Calculated properties

Ag2GaAlSe4 (space group I-4) / a model fitted to full electron-phonon transport (PBEsol, on bands fitted to HSE06's) / optimal orientation-averaged n-type S²σ from a model fitted to full e-ph matrix elements 7.0 μW/(cm K²)
CrFe2CoP2 (space group Pmc21) / r²SCAN / D(EF) 0.43 per eV per atom
Zn₄O₃S (space group I4̄2m), hole transport / HSE06+SOC / Seebeck coefficient α for a doping density of 1e+18/cm³ at 600 K 775 uV/K / Seebeck coefficient α for a doping density of 1e+19/cm³ at 600 K 577 uV/K / Seebeck coefficient α for a doping density of 1e+20/cm³ at 600 K 380 uV/K / Seebeck coefficient α for a doping density of 1e+21/cm³ at 600 K 193 uV/K
Mo3As (space group Pm-3n), on the lattice of Nb3As / HSE06 / lowest zone-center optical phonon frequency (negative if imaginary) 53.50 1/cm
Tb₇MnBr₁₂ (space group R3̄) / HSE06 (remark: 4f levels left out) / computed band gap 0.79 eV
Sm(NH₂SO₃)₃·2H₂O (space group P1̄) / r²SCAN+rVV10 / in-plane electron mass 0.88 mₑ / m*_DOS (electrons) 0.74 mₑ / effective density of states in the conduction band at room temperature 1.6e+19 per cm³ / gap to the next-higher conduction band 0.12 eV / effective mass of holes 19 mₑ / in-plane hole effective mass m*h,∥ 29 mₑ
CsRbSbF₅ (space group Cmcm) / r²SCAN / hull distance 8 meV per atom / atomisation energy per atom 3.87 eV atom⁻¹ / density 4.44 g/cc / E_form (SOC) -2.820 eV atom⁻¹
BaSn₂VCl₈ (space group P1̄) / r²SCAN+U+rVV10 / electron effective mass 1.40 mₑ
Ti2NbAl9 (space group Fmmm) / PBEsol / computed band gap 0.00 eV
InGa₅P₃Sb₃ (space group P3m1), -3% equibiaxial strain in (112̄0), other strain components zero / PET-MAD-S 1.6 (machine-learned potential) / lowest zone-center optical phonon frequency (negative if imaginary) 23.59 1/cm
AgSF6 (space group Fm-3m) / LDA / average volume per atom 16.0 Å^3/atom
Ca₃Pd₅Al₆ (space group Pmmn) / r²SCAN / ωp 4.12 eV / Fermi velocity vF (rms) 5.18 ×10⁵ m/s / λ × ρ0 16.2 ×10⁻¹⁶ Ω m² / ħω_p,min 2.39 eV / maximum Drude plasma frequency 5.24 eV / best-axis ρλ 10.2 ×10⁻¹⁶ Ω m²
Sc₄MgRu (space group P4/mmm) / r²SCAN / B0 67 GPa
SrLaMn₂O₆ (half-doped LSMO) (space group I4̄2m) / HSE06 / highest Mn on-site moment magnitude within atom-centered spheres 3.12 μ_B
AuCu3-type PrSn₃ / r²SCAN / unscreened Drude plasma energy 7.30 eV / lowest plasmon energy 13.68 eV / plasmonic quality factor −ε1/ε2 at 633 nm 0.85 / solar absorptance of an opaque sample 24 % / light transmittance τv of a 10 nm layer 17 % / avg. Im ε_inter for λ from 800 to 2500 nm 44
Sn2CdO2Cl2 (space group C2/m) / rVV10 (remark: doubtful) / mh* (harmonic average over directions) 1.524 mₑ
K₃PmEr₂Te₆ (space group C2/m) / r²SCAN+rVV10 / heat of formation -1.65 eV atom⁻¹
TiV₂O₄ (100) (space group Fd3̄m), a half layer of V₂O₄ termination above Ti / r²SCAN+U / E_surf 1.78 J/m²
CsSnCl₃ (cesium tin chloride) (space group Pna2₁) / r²SCAN+rVV10 / heat of formation -1.71 eV atom⁻¹
GaInPAs (space group Pmm2) / QSGW / computed minimum direct band gap 1.474 eV
La₂NiPdAs₂ (space group P6̄m2) / r²SCAN / 5d orbital population per La atom (occupied states) 2.0 / normalized first moment of the occupied La 5d projected density of states about EF -2.99 eV / 4f orbital population per La atom (occupied states) 0.2 / normalized first moment of the occupied La 4f projected density of states about EF -2.06 eV / 3d orbital population per Ni atom (occupied states) 8.9 / normalized first moment of the occupied Ni 3d projected density of states about EF -1.74 eV
tetragonal chalcocite (copper(I) sulfide), n-type conduction / r²SCAN+SOC (remark: The undoped crystal's own electrons and holes change the coefficient by 10 μV/K or more up to 10¹⁸ per cm³ at 900 K, and the second set's often at heavier doping and lower temperature too. Those values hang on the gap, and on giving electrons and holes the same relaxation time. r2SCAN usually makes a gap too narrow) / Seebeck coefficient α for a doping density of 1e+18/cm³ at 900 K -445 uV/K / Seebeck coefficient α for a doping density of 1e+19/cm³ at 900 K -318 uV/K / Seebeck coefficient α for a doping density of 1e+20/cm³ at 900 K -172 uV/K / Seebeck coefficient α for a doping density of 1e+21/cm³ at 900 K -110 uV/K
La₂HfPt₄Ge₃ (space group P4̄m2) / r²SCAN / unscreened Drude plasma energy 3.00 eV / unscreened plasma energy (minimum over polarisation directions) 2.39 eV / lowest plasmon energy 14.62 eV / solar absorptance of an opaque sample 49 % / light transmittance τv of a 10 nm layer 35 % / spectral width of the hyperbolic regime 0.00 eV
SrAuSn₂ (space group Cmcm) / r²SCAN / electronic density of states N(EF) with SO coupling 0.32 per eV per atom